First-principles data

At the r2SCAN+rVV10 level, YBi2 [#140] shows a plasma frequency ωp of 5.18 eV, an RMS Fermi velocity of 9.42 ×10⁵ m/s, an electrical resistivity times electron MFP of 18.2 ×10⁻¹⁶ Ω m², a smallest intraband plasma frequency of 1.08 eV, an ωp,max of 6.30 eV and a ρλ product along the best axis of 12.3 ×10⁻¹⁶ Ω m². According to r2SCAN+SOC, ordered W0.75Mo0.25SeS [#156] has a r2SCAN band gap with spin-orbit coupling of 0.73 eV.